Computed values

Formula  Symmetry  Functional  Result
Pt2FeAl  P4/mmm  DFT-r2SCAN  plasma frequency 4.69 eV; rms electron group velocity at E<sub>F</sub> 5.92 ×10⁵ m/s; electrical resistivity times electron MFP 14.3 ×10⁻¹⁶ Ω m²; lowest Drude plasma frequency 4.65 eV; Drude plasma energy (maximum over directions) 4.79 eV; ρλ product along the best axis 13.9 ×10⁻¹⁶ Ω m²
cubic SrMnAl<sub>3</sub>  Pm-3m, No. 221  DFT-r2SCAN  plasma frequency 1.30 eV; rms electron group velocity at E<sub>F</sub> 4.18 ×10⁵ m/s; electrical resistivity times electron MFP 124 ×10⁻¹⁶ Ω m²